Y3RhIr2Sn3 (P-62m) / r2SCAN / ρλ product along the least favorable axis: 31.7 ×10⁻¹⁶ Ω m²
W2Rh5Pt (Amm2, #38) / r2SCAN / ρλ product along the least favorable axis: 13.2 ×10⁻¹⁶ Ω m²
HoMn4Al8 (I4/mmm, #139) / r2SCAN / ρλ product along the least favorable axis: 36.3 ×10⁻¹⁶ Ω m²
CaAg11Al (C2/m) / r2SCAN / ρλ product along the least favorable axis: 17.3 ×10⁻¹⁶ Ω m²
Na2ZrSnSe4 (P2/m, #10) / r²SCAN+rVV10 / ρλ product along the least favorable axis: 854 ×10⁻¹⁶ Ω m²
YHfB4 (P6/mmm, #191) / r2SCAN / ρλ product along the least favorable axis: 15.0 ×10⁻¹⁶ Ω m²
Ru2FeAl (P4/mmm, #123) / r2SCAN / ρλ product along the least favorable axis: 21.0 ×10⁻¹⁶ Ω m²
ThPSe (P4/nmm) / r2SCAN / ρλ product along the least favorable axis: 311 ×10⁻¹⁶ Ω m²